DFT results

tetragonal LuPd₅As (lutetium palladium arsenide) [#123] by r2SCAN -> nearest neighbours (Pd–As) 2.51 Å, nearest neighbours (Lu–Pd) 2.86 Å
orthorhombic BaCeNiS₃ (barium cerium nickel sulfide) [#63] by r2SCAN -> nearest neighbours (Ni–S) 2.29 Å, nearest neighbours (Ce–S) 2.72 Å, nearest neighbours (Ba–S) 3.14 Å
tetragonal MnAu₇In₂Sb₂ (manganese gold indium antimonide) [#139] by r2SCAN -> nearest neighbours (Au–In) 2.68 Å, nearest neighbours (Au–Sb) 2.74 Å, nearest neighbours (Mn–Au) 2.84 Å
tetragonal Cs₂ReClF₅ [#107] by r2SCAN -> nearest neighbours (Re–F) 1.95 Å, nearest neighbours (Re–Cl) 2.36 Å, nearest neighbours (Cs–F) 3.27 Å